First-principles data

| Formula | Space group | Case | Theory | Result |
|---|---|---|---|---|
| TaLaN2O | No. 26 | - | GGA-PBEsol | lowest zone-center optical phonon frequency (negative if imaginary) 75.23 1/cm; relative permittivity εr (electronic contribution, averaged over directions) 9.801; long-wavelength index of refraction (isotropic average) 3.131 |
| V8GaC4 | C2/m | (001) surface, ending in Ga over V | r²SCAN | vacuum work function 4.51 eV |